DFT results

Q: What does r²SCAN with spin–orbit coupling give for electrons in AgScMo2O8 (P-3m1)?
A: The maximum power factor divided by relaxation time at 300 K is 21 ×10¹⁰ W/(m K² s), the maximum power factor divided by relaxation time at 600 K is 40 ×10¹⁰ W/(m K² s) and the maximum power factor divided by relaxation time at 900 K is 45 ×10¹⁰ W/(m K² s).

Q: What does r²SCAN+SOC give for a neutral Zn vacancy (site 1 of 3) in LaZn4 (Cmcm) (30-atom cell)?
A: The near-Fermi-level density of states (DOS, window half-width ≈ 0.4 eV) is 0.584 states/eV per atom.

Task: estimate the DFT (r2SCAN) result for Nb$_{2}$O$_{5}$Sr (Cmmm).
Answer: mean atomic volume 12.4 Å³ per atom

Q: What does DFT (r2SCAN) give for B$_{2}$Ir$_{3}$Th (P6/mmm)?
A: The K$_{0}$ is 269 GPa.

Q: What does DFT (r2SCAN) give for BRu$_{6}$W$_{2}$ (Fm-3m)?
A: The calculated band gap is 0.00 eV.

Q: What does linear response in r²SCAN give for In$_{2}$Pr$_{3}$Sn$_{3}$ (Cmcm)?
A: The electron-phonon mass enhancement parameter λ at the r2SCAN level is 0.27.

Task: estimate the r²SCAN+rVV10 result for a tetragonal AlInP$_{2}$(112) [zincblende (110)]/tetragonal ZnGeAs$_{2}$(110) stack, coincidence cell 2.
Answer: work of separation per unit interface area 1.79 J m⁻², shortest interfacial contact distance 2.33 Å and potential step due to the interface dipole -0.11 eV

Q: What does DFT (r2SCAN) give for Pd on Si's site next to interstitial H in diamond cubic Si (Fd-3m)?
A: The (+/0) charge transition level above the VBM is 0.27 eV and the (0/−) charge transition level above the VBM is 0.61 eV.

Task: estimate the DFT (r2SCAN) result for Ta2AuZn (P4mm).
Answer: density of states at the Fermi energy 0.59 per eV per atom

Task: estimate the DFT (r2SCAN) result for the (310) surface of HfTiN (Cmmm).
Answer: electron work function 3.68 eV

Q: What does HSE12 give for AuY$_{3}$Zn$_{2}$ (P-3m1)?
A: The near-Fermi-level density of states (DOS, window half-width ≈ 0.2 eV) is 0.504 states/eV per atom.

Q: What does r²SCAN+U+rVV10 give for Br$_{4}$FeLi (I-4)?
A: The enthalpy of formation is -0.98 eV atom⁻¹.

Q: What does TPSSh give for Cs$_{5}$CuO$_{2}$Te (P4/mmm) (external pressure of 1 GPa)?
A: The calculated lowest direct band-gap energy E$_{dir}$ is 1.823 eV.

Task: estimate the DFT (r2SCAN) result for CuBe2GaSe4 (I-42m) (at 300 K).
Answer: frequency at 50% cumulative lattice thermal conductivity 49 cm⁻¹ and frequency at 90% cumulative lattice thermal conductivity 128 cm⁻¹

Task: estimate the MEAM (force field) result for MoPt2-type Pt$_{2}$V (remark: without LO-TO splitting).
Answer: highest Γ-point phonon frequency 271 cm⁻¹

Q: What does DFT-PBEsol give for AlAuNi$_{2}$ (P4/mmm)?
A: The K$_{0}$ is 193 GPa.